First-principles data

formula, space group, theory, remark, magnetic moment [Bohr magnetons per atom]
tetragonal Ba₄Ti₆HO₁₃, "I4/mmm, no. 139", r²SCAN, -, 0.00
TiTa2AgZnSn2Ge, Cm, r²SCAN, the magnetic order is undecided, 0.00
monoclinic Na₂MnUSe₄, "P2/m, no. 10", r²SCAN, -, 0.88
monoclinic Sr₂InRuO₆, "P2₁/c, no. 14", r²SCAN, -, 0.00